First-principles data

## FeAsO4 (I41md)
MS-B86bl results
remark: doubtful
cell volume V (24 atoms): 240.6 Å³